Calculated properties

## hexagonal Mn5Si3
DFT (r2SCAN) results
states at the Fermi level per eV per atom of its element (Mn 3d): 0.42
states at the Fermi level per eV per atom of its element (Si 3p): 0.13

## AuZr(100) (P4/mmm, no. 123)
DFT (r2SCAN) results
surface energy: 1.70 J/m²

## C7H10CuN2O6 (P-1, no. 2)
hybrid DFT (HSE06) results
computed band gap: 2.89 eV

## Cr2BaK2O8 (R-3m, no. 166)
r2SCAN shifted to the HSE06 gap results
refractive index at long wavelengths: 1.94
electronic permittivity: 3.76
refractive index at 589 nm: 2.00
birefringence at long wavelengths: 0.013
birefringence at 589 nm: 0.016
Abbe number: 21

## FeTiHf2 (Imm2, no. 44)
DFT (r2SCAN) results
states at the Fermi level per eV per atom of its element (Hf 5d): 0.64
states at the Fermi level per eV per atom of its element (Ti 3d): 0.79
states at the Fermi level per eV per atom of its element (Fe 3d): 0.41

## CeIr3Si2 (P6/mmm)
DFT (r2SCAN) results
sizes of spin moments (with spin-orbit coupling, Ce): 0.83 μB

## Sr7Ga16CrTe16Se16 (P2)
HSEsol results
density: 5.12 g/cm³
energy above competing phases: 37 meV/atom

## SmPm2NdN4 (P2/m, no. 10)
r2SCAN shifted to the HSE06 gap results
remark: 4f levels left out
computed onset above band gap: 0.06 eV
onset of direct absorption at 10 per μm: 0.79 eV
direct absorption at 589 nm: 24 per μm
efficiency of an ideal solar cell 0.5 μm thick by direct absorption: 19.1 %

## Bi5Pd2Sr4 (P2/m, no. 10)
r2SCAN+rVV10 results
states at Fermi level with spin-orbit coupling: 0.38 per eV per atom

## δ′-niobium mononitride (P63/mmc, no. 194)
DFT (r2SCAN) results
lattice constant a: 2.970 Å
lattice constant c: 5.581 Å
density: 8.330 g/cm³
mean distance to the nearest neighbour: 2.211 Å
mean distance from Nb to its 6 nearest neighbours: 2.211 Å
experiment: a = 2.968, c = 5.535 Å (δ', anti-NiAs type, nominal formula, NbNx); NbN (NaCl type, Fm-3m): density 8.4 g/cm³

## Mo2SrO7 (P1, no. 1)
DFT (r2SCAN) results
density: 4.52 g/cm³
energy above competing phases: 31 meV/atom
cohesive energy: 5.75 eV/atom
states at Fermi level: 0.06 per eV per atom

## chalcopyrite silver aluminium telluride, temperature: 300, mass of: Ag, mass: 197.0
Boltzmann equation in r2SCAN+rVV10, with Ag's mass set to 197 results
share of the lattice thermal conductivity that is tunnelling between modes at 300 K by the Boltzmann equation in r2SCAN, with one element's mass changed: 6.75 %
share of the heat-carrying phonons' scattering that is by four-phonon collisions at 300 K by the Boltzmann equation in r2SCAN, with one element's mass changed: 25.1 %
free path beyond which half of the heat is carried at 300 K by the Boltzmann equation in r2SCAN, with one element's mass changed: 49.0 nm
lattice thermal conductivity along a at 300 K by the Boltzmann equation in r2SCAN, with one element's mass changed: 1.06 W/(m K)
lattice thermal conductivity along b at 300 K by the Boltzmann equation in r2SCAN, with one element's mass changed: 1.06 W/(m K)
lattice thermal conductivity along c at 300 K by the Boltzmann equation in r2SCAN, with one element's mass changed: 0.96 W/(m K)

## InHgCuTe3 (C2221, no. 20)
the study of doping limits (r2SCAN+rVV10, against HSE06's band edges) results
p-type doping limit above the valence-band top: -0.05 eV
n-type doping limit below the conduction-band bottom: 0.20 eV

## YCu2Ge2 (I4/mmm)
DFT (r2SCAN) results
volume: 16.7 Å³ per atom

## MnCoMg6O8 (P4/mmm, no. 123)
r2SCAN+U results
formation energy: -2.67 eV per atom

## beryllium silicate (I-4, no. 82), temperature: 300
DFT (r2SCAN) results
lattice thermal conductivity in its best direction at 300 K by the Boltzmann equation in r2SCAN: 85.78 W/(m K)
mean lattice thermal conductivity with one isotope of each element at 300 K by the Boltzmann equation in r2SCAN: 84.28 W/(m K)
share of the heat-carrying phonons' scattering that is by four-phonon collisions at 300 K by the Boltzmann equation in r2SCAN: 1.7 %
free path beyond which half of the heat is carried at 300 K by the Boltzmann equation in r2SCAN: 98.3 nm
lattice thermal conductivity along a at 300 K by the Boltzmann equation in r2SCAN: 85.78 W/(m K)
lattice thermal conductivity along b at 300 K by the Boltzmann equation in r2SCAN: 85.78 W/(m K)